DFT results

Na<sub>3</sub>AlF<sub>6</sub> (space group Ia-3d), non-spin-polarized; r²SCAN+rVV10; density 2.61 g/cm³; cohesive energy 4.58 eV/atom; vs observed: Na3AlF6 (cryolite, P21/c): density = 2900 kg/m³ (298 K)
CsMoF<sub>4</sub> (space group P4/mmm); r²SCAN; density 4.44 g/cm³; energy above competing phases 22 meV/atom; cohesive energy 4.42 eV/atom
Ra<sub>4</sub>CuO<sub>5</sub> (space group I4/m); r²SCAN+rVV10; density 8.83 g/cm³; energy above competing phases 261 meV/atom; cohesive energy 4.54 eV/atom
Lu2FeIr3 (space group P63/mmc); r²SCAN; density 16.06 g/cm³; energy above competing phases 20 meV/atom; cohesive energy 6.58 eV/atom; states at Fermi level 0.60 per eV per atom
LaNb6Se8 (space group R-3); GGA-PBE; density 6.66 g/cm³; energy above competing phases 110 meV/atom; cohesive energy 5.38 eV/atom; states at Fermi level 0.74 per eV per atom
WOsPt (space group P2<sub>1</sub>/m); r²SCAN; density 21.13 g/cm³; energy above competing phases 41 meV/atom; cohesive energy 7.41 eV/atom; states at Fermi level 0.41 per eV per atom
HfTaPb<sub>5</sub>Te (space group P4/nmm); r²SCAN+rVV10; density 11.30 g/cm³; energy above competing phases 33 meV/atom; cohesive energy 4.30 eV/atom; states at Fermi level 0.48 per eV per atom
Fe<sub>5</sub>Ti<sub>3</sub>O<sub>12</sub> (space group P1); r²SCAN+U; density 4.88 g/cm³; energy above competing phases 12 meV/atom